Computed values

Within PET-OMat-S (machine-learned potential), InTl2Sc3Te6 in C2/m is found to have a volume of the unit cell of 765.0 Å³ and a number of atoms in the cell of 24.